According to DFT-r2SCAN, cubic Ba4InNb3O12 (space group Im-3m) has a principal EFG component V_zz at the Ba site of 0.78 ×10²¹ V/m², a η_Q(Ba) of 0.00, a Ba NQCC (absolute value) of 4.43 MHz, a highest NQR transition frequency for Ba of 2.22 MHz, a principal EFG component V_zz at the In site of 0.00 ×10²¹ V/m² and a principal EFG component V_zz at the Nb site of -5.21 ×10²¹ V/m².
According to DFT-r2SCAN, tetragonal InY4Zn (space group P4/mmm) has a principal EFG component V_zz at the Zn site of -0.81 ×10²¹ V/m², a η_Q(Zn) of 0.00, a Zn NQCC (absolute value) of 2.38 MHz, a highest NQR transition frequency for Zn of 0.713 MHz, a principal EFG component V_zz at the In site of -7.79 ×10²¹ V/m² and a η_Q(In) of 0.00.